First-principles data

Within HSE06 hybrid DFT, Cd5S4Te (I-4m2) is found to have a computed lowest direct band-gap energy E_dir of 1.396 eV. In the lab, CdS0.8Te0.2 (alloy, wurtzite, P63mc) shows an optical gap of 2.0 eV (film, direct allowed transition, optical transmission). Within DFT (PBEsol), Zn5Ga2S8 (I-4m2) is found to have a computed lowest direct band-gap energy E_dir of 1.872 eV. MgI2 (R-3m, No. 166) was studied in HSE06+D3(BJ), where its computed lowest direct band-gap energy E_dir equals 4.664 eV. SnO2 (I4/m, No. 87) (using the PbO2 cell parameters) was studied in DSH, where its computed lowest direct band-gap energy E_dir equals 4.156 eV. As measured, unstrained SnO2 (rutile, P42/mnm) has a band gap of 3.7 eV. LiO4Cl (I-42m, No. 121) was studied in DD-PBE0, where its computed lowest direct band-gap energy E_dir equals 11.55 eV. Within DFT (PBEsol), Ag2HfSe3 (C2/m) (at 3 GPa) is found to have a computed lowest direct band-gap energy E_dir of 0.572 eV. Within WC, a sheet of ordered PbS0.5Se0.5 is found to have a computed lowest direct band-gap energy E_dir of 1.268 eV. Zn2SiGeSe6 (R3, No. 146) ([0001] axis strained uniaxially by +0.75%) was studied in r2SCAN+rVV10, where its computed lowest direct band-gap energy E_dir equals 0.699 eV. As2STe2 (R-3m, No. 166) (using the Sc2STe2 cell parameters) was studied in rev-vdW-DF2, where its computed lowest direct band-gap energy E_dir equals 0.614 eV. Within HISS, AlGa2NAs2 (Cm, No. 8) (remark: doubtful) is found to have a computed lowest direct band-gap energy E_dir of 0.735 eV. Within sX-LDA, TiSrLi2O4 (I-42m, No. 121) (using the Li2BaTiO4 cell parameters) is found to have a computed lowest direct band-gap energy E_dir of 6.621 eV. SnH3Br (Pmn2_1, No. 31) was studied in r2SCAN+D3(BJ), where its computed lowest direct band-gap energy E_dir equals 4.154 eV. Within HISS+SOC, ordered MgS0.5Se0.5 (R-3m, No. 166) is found to have a computed lowest direct band-gap energy E_dir of 4.236 eV.